{"formula": "ZnBeSe2", "sg": "I-42d, no. 122", "xc": "full matrix elements in PBEsol, on HSE06's bands", "hole mobility from full matrix elements [cm²/(V s)]": 90}